We ran r²SCAN+U on CoO2 in Pnma and found that its separation of the two highest valence bands in the VBM spin channel is 0.01 eV.

We ran r2SCAN on Cu(NO3)2 in Pmn21 and found that its separation of the two highest valence bands in the VBM spin channel is 0.06 eV.

We ran r2SCAN on PtCuAg2O4 in P2/m and found that its separation of the two highest valence bands in the VBM spin channel is 0.00 eV.

When PuAc3Rb4S8 in R-3m is calculated with r²SCAN+rVV10, the separation of the two highest valence bands in the VBM spin channel is 0.12 eV and the energy offset to the valence-band maximum of the other spin channel is 1.49 eV.

We ran r²SCAN+rVV10 on TlAuPaTe3 in P21/m and found that its separation of the two highest valence bands in the VBM spin channel is 0.00 eV.

We ran r²SCAN+U on V3AlO6 in C2 and found that its separation of the two highest valence bands in the VBM spin channel is 0.27 eV and its energy offset to the valence-band maximum of the other spin channel is 0.33 eV.

We ran r2SCAN on SrGeIrO6 in P-31c and found that its separation of the two highest valence bands in the VBM spin channel is 0.00 eV.

When MgMnGa2O6 in R3 is calculated with r²SCAN+U, the separation of the two highest valence bands in the VBM spin channel is 0.02 eV.